Computed values

Pt4Ti3 (R-3)
functional: r²SCAN
ΔE_hull: 56 meV/atom
cohesive energy of the solid: 6.21 eV atom⁻¹
Fermi-level density of states: 0.66 per eV per atom
bare linear specific-heat coefficient γb: 10.78 mJ/(mol K²)
calculated density: 13.96 g/cc
formation energy per atom including spin-orbit coupling: -0.945 eV atom⁻¹

Sr2Ag2Ge (C2/c)
functional: r²SCAN
ΔE_hull: 75 meV/atom
cohesive energy of the solid: 3.03 eV atom⁻¹
Fermi-level density of states: 0.14 per eV per atom
bare linear specific-heat coefficient γb: 1.65 mJ/(mol K²)
calculated density: 5.97 g/cc

CuCaBaSi3 (Fmmm)
functional: r²SCAN
ΔE_hull: 49 meV/atom
cohesive energy of the solid: 4.15 eV atom⁻¹
Fermi-level density of states: 0.17 per eV per atom
bare linear specific-heat coefficient γb: 2.34 mJ/(mol K²)
calculated density: 3.92 g/cc

CeLa2N3 (C2/c)
functional: r²SCAN
ΔE_hull: 4 meV/atom
cohesive energy of the solid: 5.95 eV atom⁻¹
Fermi-level density of states: 0.57 per eV per atom
bare linear specific-heat coefficient γb: 8.10 mJ/(mol K²)
calculated density: 7.15 g/cc

AgCu2PdF8 (C2/m)
functional: r²SCAN
ΔE_hull: 40 meV/atom
cohesive energy of the solid: 3.41 eV atom⁻¹
Fermi-level density of states: 0.27 per eV per atom
bare linear specific-heat coefficient γb: 7.7 mJ/(mol K²)
calculated density: 5.32 g/cc

Pd12AgB4 (Im-3)
functional: r²SCAN
ΔE_hull: 58 meV/atom
cohesive energy of the solid: 4.71 eV atom⁻¹
Fermi-level density of states: 0.40 per eV per atom
bare linear specific-heat coefficient γb: 16.0 mJ/(mol K²)
calculated density: 10.07 g/cc

IrRh2La6N (R3)
functional: r²SCAN
ΔE_hull: 93 meV/atom
cohesive energy of the solid: 5.41 eV atom⁻¹
Fermi-level density of states: 0.37 per eV per atom
bare linear specific-heat coefficient γb: 8.6 mJ/(mol K²)
calculated density: 7.44 g/cc
formation energy per atom including spin-orbit coupling: -0.761 eV atom⁻¹

CuNiNb6 (I4/mmm)
functional: r²SCAN
ΔE_hull: 95 meV/atom
cohesive energy of the solid: 5.86 eV atom⁻¹
Fermi-level density of states: 0.99 per eV per atom
bare linear specific-heat coefficient γb: 18.72 mJ/(mol K²)
calculated density: 8.64 g/cc

AgCu2SiSe4 (I-42m)
functional: r²SCAN
ΔE_hull: 10 meV/atom
cohesive energy of the solid: 3.51 eV atom⁻¹
Fermi-level density of states: 0.86 per eV per atom
bare linear specific-heat coefficient γb: 16.24 mJ/(mol K²)
calculated density: 5.49 g/cc

NiPd5As (P4/mmm)
functional: r²SCAN
ΔE_hull: 41 meV/atom
cohesive energy of the solid: 4.20 eV atom⁻¹
Fermi-level density of states: 0.37 per eV per atom
bare linear specific-heat coefficient γb: 6.09 mJ/(mol K²)
calculated density: 10.37 g/cc

Ag5Y (C2/m)
functional: r²SCAN
ΔE_hull: 84 meV/atom
cohesive energy of the solid: 3.18 eV atom⁻¹
Fermi-level density of states: 0.42 per eV per atom
bare linear specific-heat coefficient γb: 6.00 mJ/(mol K²)
calculated density: 9.01 g/cc

ordered YGe0.25Si0.75 (Pmm2)
functional: r²SCAN
ΔE_hull: 5 meV/atom
cohesive energy of the solid: 5.21 eV atom⁻¹
Fermi-level density of states: 0.46 per eV per atom
bare linear specific-heat coefficient γb: 2.18 mJ/(mol K²)
calculated density: 4.84 g/cc

Zr4CuInN2 (P-6m2)
functional: r²SCAN
ΔE_hull: 105 meV/atom
cohesive energy of the solid: 5.89 eV atom⁻¹
Fermi-level density of states: 0.54 per eV per atom
bare linear specific-heat coefficient γb: 10.24 mJ/(mol K²)
calculated density: 7.19 g/cc

Sn2In2Ag7 (C2/m)
functional: r²SCAN
ΔE_hull: 123 meV/atom
cohesive energy of the solid: 2.77 eV atom⁻¹
Fermi-level density of states: 0.33 per eV per atom
bare linear specific-heat coefficient γb: 8.5 mJ/(mol K²)
calculated density: 8.76 g/cc
formation energy per atom including spin-orbit coupling: 0.083 eV atom⁻¹

GaZnCuPd (F-43m)
functional: r²SCAN
ΔE_hull: 47 meV/atom
cohesive energy of the solid: 3.41 eV atom⁻¹
Fermi-level density of states: 0.27 per eV per atom
bare linear specific-heat coefficient γb: 2.52 mJ/(mol K²)
calculated density: 9.34 g/cc

NiNbTe2 (P21/c)
functional: r2SCAN+rVV10
ΔE_hull: 0.0 meV/atom
cohesive energy of the solid: 4.67 eV atom⁻¹
Fermi-level density of states: 0.44 per eV per atom
bare linear specific-heat coefficient γb: 4.16 mJ/(mol K²)
calculated density: 7.41 g/cc
formation energy per atom including spin-orbit coupling: -0.487 eV atom⁻¹

VNiGa2 (P4/mmm)
functional: r²SCAN
ΔE_hull: 85 meV/atom
cohesive energy of the solid: 4.04 eV atom⁻¹
Fermi-level density of states: 0.52 per eV per atom
bare linear specific-heat coefficient γb: 4.92 mJ/(mol K²)
calculated density: 7.97 g/cc

Al12MnMg16 (Cm)
functional: r²SCAN
ΔE_hull: 27 meV/atom
cohesive energy of the solid: 2.56 eV atom⁻¹
Fermi-level density of states: 0.32 per eV per atom
bare linear specific-heat coefficient γb: 21.8 mJ/(mol K²)
calculated density: 2.27 g/cc

Ti4GePN2 (P-6m2)
functional: r²SCAN
ΔE_hull: 49 meV/atom
cohesive energy of the solid: 5.87 eV atom⁻¹
Fermi-level density of states: 0.37 per eV per atom
bare linear specific-heat coefficient γb: 6.96 mJ/(mol K²)
calculated density: 5.38 g/cc

Cr2GeVSe6 (R3)
functional: r²SCAN
ΔE_hull: 101 meV/atom
cohesive energy of the solid: 3.72 eV atom⁻¹
Fermi-level density of states: 0.41 per eV per atom
bare linear specific-heat coefficient γb: 9.6 mJ/(mol K²)
calculated density: 5.60 g/cc

CaNi2In5 (Immm)
functional: r²SCAN
ΔE_hull: 80 meV/atom
cohesive energy of the solid: 3.21 eV atom⁻¹
Fermi-level density of states: 0.32 per eV per atom
bare linear specific-heat coefficient γb: 6.00 mJ/(mol K²)
calculated density: 7.07 g/cc

Sc2Au (P-62m)
functional: r²SCAN
ΔE_hull: 68 meV/atom
cohesive energy of the solid: 4.47 eV atom⁻¹
Fermi-level density of states: 0.56 per eV per atom
bare linear specific-heat coefficient γb: 3.96 mJ/(mol K²)
calculated density: 7.36 g/cc
formation energy per atom including spin-orbit coupling: -0.687 eV atom⁻¹

Cu3U3Sb4 (I-43d)
functional: r²SCAN
ΔE_hull: 0.0 meV/atom
cohesive energy of the solid: 4.31 eV atom⁻¹
Fermi-level density of states: 0.05 per eV per atom
bare linear specific-heat coefficient γb: 1.1 mJ/(mol K²)
calculated density: 10.13 g/cc
formation energy per atom including spin-orbit coupling: -0.463 eV atom⁻¹

Mo2FeNi6 (C2/m)
functional: r²SCAN
ΔE_hull: 143 meV/atom
cohesive energy of the solid: 4.81 eV atom⁻¹
Fermi-level density of states: 1.05 per eV per atom
bare linear specific-heat coefficient γb: 22.32 mJ/(mol K²)
calculated density: 9.51 g/cc

PtTiZr (Imma)
functional: r²SCAN
ΔE_hull: 30 meV/atom
cohesive energy of the solid: 6.19 eV atom⁻¹
Fermi-level density of states: 0.68 per eV per atom
bare linear specific-heat coefficient γb: 4.80 mJ/(mol K²)
calculated density: 10.35 g/cc
formation energy per atom including spin-orbit coupling: -0.843 eV atom⁻¹

SnAuAg2Te4 (I-42m)
functional: r2SCAN+rVV10
ΔE_hull: 75 meV/atom
cohesive energy of the solid: 3.02 eV atom⁻¹
Fermi-level density of states: 0.46 per eV per atom
bare linear specific-heat coefficient γb: 8.72 mJ/(mol K²)
calculated density: 6.80 g/cc
formation energy per atom including spin-orbit coupling: -0.067 eV atom⁻¹

V3Y2Ge4 (P21/c)
functional: r²SCAN
ΔE_hull: 0.0 meV/atom
cohesive energy of the solid: 4.86 eV atom⁻¹
Fermi-level density of states: 0.38 per eV per atom
bare linear specific-heat coefficient γb: 8.01 mJ/(mol K²)
calculated density: 6.48 g/cc

Zn2Cu2Y (I4/mmm)
functional: r²SCAN
ΔE_hull: 55 meV/atom
cohesive energy of the solid: 3.24 eV atom⁻¹
Fermi-level density of states: 0.47 per eV per atom
bare linear specific-heat coefficient γb: 5.55 mJ/(mol K²)
calculated density: 6.94 g/cc

Sn3NiLa (I4mm)
functional: r²SCAN
ΔE_hull: 61 meV/atom
cohesive energy of the solid: 4.20 eV atom⁻¹
Fermi-level density of states: 0.26 per eV per atom
bare linear specific-heat coefficient γb: 3.10 mJ/(mol K²)
calculated density: 7.64 g/cc
formation energy per atom including spin-orbit coupling: -0.524 eV atom⁻¹

SrSbAs (Cmm2)
functional: r2SCAN+rVV10
ΔE_hull: 6 meV/atom
cohesive energy of the solid: 3.48 eV atom⁻¹
Fermi-level density of states: 0.26 per eV per atom
bare linear specific-heat coefficient γb: 1.86 mJ/(mol K²)
calculated density: 5.47 g/cc
formation energy per atom including spin-orbit coupling: -0.881 eV atom⁻¹

Ni4HfP2 (P42/mnm)
functional: r²SCAN
ΔE_hull: 0.0 meV/atom
cohesive energy of the solid: 5.34 eV atom⁻¹
Fermi-level density of states: 0.77 per eV per atom
bare linear specific-heat coefficient γb: 12.74 mJ/(mol K²)
calculated density: 9.46 g/cc
formation energy per atom including spin-orbit coupling: -0.799 eV atom⁻¹

CaGdNi2Al4 (Amm2)
functional: r²SCAN
ΔE_hull: 5 meV/atom
cohesive energy of the solid: 4.29 eV atom⁻¹
Fermi-level density of states: 0.48 per eV per atom
bare linear specific-heat coefficient γb: 9.12 mJ/(mol K²)
calculated density: 4.81 g/cc